Computed values

Na8SeO3 (Pm-3m) was studied in DFT-LDA (remark: doubtful: the cell and its end members may not have kept one structure), where its Na2O–Na2Se mixing energy (Fm-3m endmembers as reference) equals 100.1 meV atom⁻¹.